First-principles data

Crystal & Space group & Case & Method & Remark & Result \\
\hline
Si5C & P3m1 & on the lattice of Ge5C & MS-PBEl & - & D(E) averaged from about 0.2 eV below to about 0.2 eV above E$_F$ 0.037 states/eV per atom \\
Pt3AuZn4 & P4/mmm & - & LDA+SOC & - & D(E) averaged from about 0.2 eV below to about 0.2 eV above E$_F$ 0.258 states/eV per atom \\
AuIn$_2$Pd (110) & P4/mmm & film 7.0 angstroms in thickness & LDA & doubtful: the k-mesh, or the interpolation on it, may be too coarse & D(E) averaged from about 0.2 eV below to about 0.2 eV above E$_F$ 0.399 states/eV per atom \\
MgLuAu₂Zn₂ & P3̄m1, trigonal & lattice fixed to that of MgLaAu₂Zn₂ & LDA & - & D(E) averaged from about 0.2 eV below to about 0.2 eV above E$_F$ 0.425 states/eV per atom \\
rutile iridium(IV) oxide & - & under uniaxial strain of +3% in the [001] direction & GGA-PBEsol & - & D(E) averaged from about 0.2 eV below to about 0.2 eV above E$_F$ 0.475 states/eV per atom; orientationally averaged unscreened plasma frequency 3.890 eV; free-carrier plasma energy in the ab plane 4.148 eV; bare c-axis plasma frequency ω$_p$,c 3.315 eV; ⟨ρλ⟩ (orientational average) 11.99 10⁻¹⁶ Ω m²; basal-plane ρλ 10.96 10⁻¹⁶ Ω m² \\
B$_2$MgNi$_2$ & I4/mmm & - & LDA & - & D(E) averaged from about 0.2 eV below to about 0.2 eV above E$_F$ 0.528 states/eV per atom \\
Nb8Co & I4/mmm & (100) surface, 4.8 Å film & HISS & - & D(E) averaged from about 0.2 eV below to about 0.2 eV above E$_F$ 0.511 states/eV per atom; spin polarisation near the Fermi level 9.39 %; maximum site-projected spin moment 1.898 μ_B \\
Eu2MgZnAl6 & C222 & +1.5% biaxial strain in the (100) plane & r²SCAN & doubtful & D(E) averaged from about 0.2 eV below to about 0.2 eV above E$_F$ 0.524 states/eV per atom \\
GaTiZn & P$\bar{6}$m2 & - & HSE & - & D(E) averaged from about 0.2 eV below to about 0.2 eV above E$_F$ 0.283 states/eV per atom; mean Fermi velocity ⟨v$_F$⟩ 5.006 10⁵ m/s; Hill shear modulus 86.39 GPa; E$_{VRH}$ 209.5 GPa; stiffness matrix element C11 240.8 GPa; stiffness matrix element C12 80.66 GPa \\
Nb2TiAu2 & I4/mmm & - & GGA-PBEsol & - & D(E) averaged from about 0.2 eV below to about 0.2 eV above E$_F$ 0.923 states/eV per atom; Hill shear modulus 46.62 GPa; E$_{VRH}$ 128.8 GPa; stiffness matrix element C11 202.6 GPa; stiffness matrix element C12 177.6 GPa; stiffness matrix element C13 153.7 GPa \\
Rh$_2$ScSi$_2$ & I4/mmm & - & HSE & - & D(E) averaged from about 0.2 eV below to about 0.2 eV above E$_F$ 0.298 states/eV per atom \\
Cu$_4$GaY & Cmmm & - & HSE & - & D(E) averaged from about 0.2 eV below to about 0.2 eV above E$_F$ 0.387 states/eV per atom \\
Co$_3$Mo & I4/mmm & at the lattice parameters of MoPt$_3$ & LDA & - & D(E) averaged from about 0.2 eV below to about 0.2 eV above E$_F$ 1.502 states/eV per atom; mean Fermi velocity ⟨v$_F$⟩ 2.089 10⁵ m/s; spin polarisation near the Fermi level -43.05 %; maximum site-projected spin moment 1.253 μ_B \\
AgPdPtTa & I$\bar{4}$m2 & - & optPBE-vdW & - & D(E) averaged from about 0.2 eV below to about 0.2 eV above E$_F$ 0.908 states/eV per atom; mean Fermi velocity ⟨v$_F$⟩ 2.485 10⁵ m/s \\
LiSi & P3m1 & - & vdW-DF-cx & - & D(E) averaged from about 0.2 eV below to about 0.2 eV above E$_F$ 0.130 states/eV per atom \\
AlHfMo$_3$Nb$_3$ & R3 & - & r²SCAN & doubtful: the average over energy may be far from the value at the Fermi level itself, and can even change the other way & D(E) averaged from about 0.2 eV below to about 0.2 eV above E$_F$ 0.594 states/eV per atom \\